Computed values

[r2SCAN+rVV10 with HSE06 band edges] Sr2TbAlSe5 (Cmc21), V_Sr defect, 4a (0, 0.12, 0) (remark: further charges may be stable): number of unpaired spins in charge state +2 = 0.00, number of unpaired spins in charge state -1 = 1, number of unpaired spins in charge state -2 = 0.00
[r²SCAN] Li8HgGa2 (R-3m): spectral width of the hyperbolic regime = 0.00 eV, average interband ε₂ between 800 and 2500 nm = 30
[r2SCAN+rVV10 shifted to the HSE06 gap] Cs4RuO4 (C2/m): refractive index n (λ → ∞) = 2.01, high-frequency dielectric constant = 4.06, RI at 589 nm = 2.30, long-wavelength Δn = 0.239, optical birefringence at 589 nm = 0.489, direct absorption edge (α = 1 μm⁻¹) = 2.10 eV
[r2SCAN with HSE06 band edges] CsLiCN2 (P2/c), V_Li defect, in the growth environment that most promotes this defect (remark: further charges may be stable): formation energy for EF in the middle of the band gap = 1.16 eV
[r²SCAN] Ca2Pt3Ga (R-3m): colour parameter L* = 84, CIE a* = 0.00, b* (CIELAB color) = 11, colour coordinate C* (CIELAB) = 11
[DFT-LDA] niobium(II) sulfide (P-6m2), biaxial ε∥ = +2%, (10-10) plane: calculated band-gap energy = 0.00 eV
[r²SCAN] Ti2MnRh (P4/mmm): interband imaginary permittivity ε″ at 3 eV = 25, interband imaginary permittivity ε″ at 5 eV = 12
[DFT-LDA] Ge3SeTe2 (P3m1): minimum optical phonon frequency ω_min at the Γ point (imaginary modes negative) = 63.89 cm⁻¹
[r²SCAN] Y3MnGa12 (P4/mmm): Y 4d PDOS per atom integrated over occupied states = 2.4, barycentre of the filled part of the Y 4d band referenced to the Fermi energy = -2.71 eV, Mn 3d PDOS per atom integrated over occupied states = 5.6, barycentre of the filled part of the Mn 3d band referenced to the Fermi energy = -3.17 eV, Ga 4s PDOS per atom integrated over occupied states = 1.1, barycentre of the filled part of the Ga 4s band referenced to the Fermi energy = -6.13 eV
[r2SCAN + spin-orbit coupling] Ag4HfTe4 (I-42m): intrinsic conductivity normalised by the relaxation time τ at 900 K = 0.00017 ×10¹⁸ per Ω m s
[r²SCAN] V3GeN (Cmcm), dilute Si impurity (remark: it replaces Ge; with a chemical potential of -0.23 eV for the replaced atom): ΔH_sol (elemental solute reference) = -0.72 eV
[HSE] amorphous ZrO2, Nb on Zr's site (remark: this method failed its lab check; a learned potential made the glass): σ of ε(+1/0) − E_VBM over sites = 0.16 eV, σ of ε(0/-1) − E_VBM over sites = 0.26 eV